{"formula": "InAsTe3", "sg": "P21/m", "case": "orbitals: As In Te", "xc": "the single-layer tool (HSE06, on r2SCAN+rVV10's structure)", "isolated monolayer bandgap (HSE06) [eV]": 0.36}